{"compound": "Zr₄S₅Te₃", "space_group": "P3m1", "method": "r²SCAN+D3(BJ)", "bulk modulus [GPa]": 32}